When tetragonal Ti5N4 (I4/m) (treated as non-magnetic) is calculated with r²SCAN, the density ρ is 5.19 g/cm³, the cohesive energy of the solid is 6.54 eV per atom and the N(EF) is 0.591 per eV per atom.